Computed values

Calculations on CGa2La2Ru2 (C2/m) with GGA-PBEsol yield a unit cell volume of 267.9 Å³, a number of formula units Z of 2 and a volume per atom of 19.13 Å³.

Calculations on AlLiZn (P4mm) with SevenNet-0 (machine-learned potential) yield a unit cell volume (Z = 1) of 51.99 Å³.